Calculated properties

Task: estimate the r²SCAN result for magnesium hafnate (MgHfO3) (R3c).
Answer: Hf 5d PDOS per atom integrated over occupied states 1.7, occupied Hf 5d band center relative to the valence band maximum -2.81 eV, O 2p PDOS per atom integrated over occupied states 5.1 and occupied O 2p band center relative to the valence band maximum -1.69 eV

Task: estimate the r²SCAN+SOC result for RuPd3Pt4 (I4/mmm).
Answer: magneto-crystalline anisotropy energy density K_MCA 1.74 MJ/m³ and magneto-crystalline anisotropy energy E_MCA 1.3 meV per magnetic atom

Task: estimate the r²SCAN result for YSc3Ru2 (P4/mmm).
Answer: abs. cross section per particle volume (small sphere in water, 400–700 nm) 18 μm²/μm³ and abs. cross section per particle volume (small sphere in water, 700–1350 nm) 6.0 μm²/μm³

Q: What does r²SCAN+D3(BJ)-ATM give for ordered Zn0.75Cd0.25S (P-43m)?
A: The heat of formation is -1.0 eV per atom.